- ScRhCuAu (#47): PBEsol+DMFT Sommerfeld coefficient γ 1.232 mJ/(mol K²)
- Na3PaPu2Te6 (C2/m): r2SCAN+rVV10 convex hull distance ΔE_hull 0.0 meV/atom, cohesive energy of the solid 4.01 eV per atom, electronic DOS g(EF) 0.74 per eV per atom, band-structure Sommerfeld coefficient γ_band 21.0 mJ/(mol K²), density 6.61 g/cm³, formation energy E_f calculated with spin–orbit coupling (SOC) -1.269 eV per atom
- 1T-PdTe2: r2SCAN+rVV10 S_vib(50 K) 19.2 J/(mol K), S_vib(100 K) 51.9 J/(mol K), S_vib(200 K) 96.9 J/(mol K), S_vib(298 K) 125.4 J/(mol K), S_vib(600 K) 177.0 J/(mol K), S_vib(1000 K) 215.1 J/(mol K); vs observed: standard entropy 126.6 J/(mol K) (merenskyite, 298.15 K)
- TaCoSe5 (#63), +1.5% strain applied along the [100] axis: PBEsol+DMFT Sommerfeld coefficient γ 10.269 mJ/(mol K²)
- Ti5Ge3O (P63/mcm): r2SCAN convex hull distance ΔE_hull 0.0 meV/atom, cohesive energy of the solid 5.47 eV per atom, electronic DOS g(EF) 0.53 per eV per atom, band-structure Sommerfeld coefficient γ_band 11.16 mJ/(mol K²), density 6.19 g/cm³
- MnPd6Ag (#123): r2SCAN convex hull distance ΔE_hull 14 meV/atom, cohesive energy of the solid 4.04 eV per atom, electronic DOS g(EF) 0.91 per eV per atom, band-structure Sommerfeld coefficient γ_band 17.12 mJ/(mol K²), density 10.96 g/cm³
- Zr4IrBi2 (#140): r2SCAN convex hull distance ΔE_hull 0.0 meV/atom, cohesive energy of the solid 5.56 eV per atom, electronic DOS g(EF) 0.41 per eV per atom, band-structure Sommerfeld coefficient γ_band 6.86 mJ/(mol K²), density 9.61 g/cm³, formation energy E_f calculated with spin–orbit coupling (SOC) -0.614 eV per atom
- BaSrAu4 (P6/mmm): r2SCAN convex hull distance ΔE_hull 3 meV/atom, cohesive energy of the solid 3.72 eV per atom, electronic DOS g(EF) 0.31 per eV per atom, band-structure Sommerfeld coefficient γ_band 4.32 mJ/(mol K²), density 10.42 g/cm³, formation energy E_f calculated with spin–orbit coupling (SOC) -0.786 eV per atom
- NaCdPO4 (#62): r2SCAN isochoric molar heat capacity at 50 K 23.8 J/(mol K), isochoric molar heat capacity at 100 K 60.2 J/(mol K), isochoric molar heat capacity at 200 K 101.5 J/(mol K), isochoric molar heat capacity at 298 K 124.6 J/(mol K), isochoric molar heat capacity at 600 K 155.4 J/(mol K), isochoric molar heat capacity at 1000 K 166.6 J/(mol K)
- Y2Pd8As (#123): r2SCAN convex hull distance ΔE_hull 0.0 meV/atom, cohesive energy of the solid 4.79 eV per atom, electronic DOS g(EF) 0.21 per eV per atom, band-structure Sommerfeld coefficient γ_band 5.3 mJ/(mol K²), density 9.82 g/cm³
- Sn3VS3Se5 (#156): PBEsol+DMFT Sommerfeld coefficient γ 26.59 mJ/(mol K²)
- TiSn(PO4)2 (#11): r2SCAN isochoric molar heat capacity at 50 K 32 J/(mol K), isochoric molar heat capacity at 100 K 80 J/(mol K), isochoric molar heat capacity at 200 K 152 J/(mol K), isochoric molar heat capacity at 298 K 198 J/(mol K), isochoric molar heat capacity at 600 K 260 J/(mol K), isochoric molar heat capacity at 1000 K 283 J/(mol K)
- TaRhRu (#194): PBEsol+DMFT Sommerfeld coefficient γ 3.732 mJ/(mol K²)
- Ti3W (#225): r2SCAN isochoric molar heat capacity at 50 K 33.2 J/(mol K), isochoric molar heat capacity at 100 K 66.8 J/(mol K), isochoric molar heat capacity at 200 K 89.2 J/(mol K), isochoric molar heat capacity at 298 K 94.8 J/(mol K), isochoric molar heat capacity at 600 K 98.4 J/(mol K), isochoric molar heat capacity at 1000 K 99.2 J/(mol K)
- CaCr2Al9 (#191): r2SCAN convex hull distance ΔE_hull 130 meV/atom, cohesive energy of the solid 3.54 eV per atom, electronic DOS g(EF) 0.32 per eV per atom, band-structure Sommerfeld coefficient γ_band 9.1 mJ/(mol K²), density 3.21 g/cm³
- La2PdGe (#11): r2SCAN convex hull distance ΔE_hull 47 meV/atom, cohesive energy of the solid 4.85 eV per atom, electronic DOS g(EF) 0.37 per eV per atom, band-structure Sommerfeld coefficient γ_band 3.52 mJ/(mol K²), density 7.02 g/cm³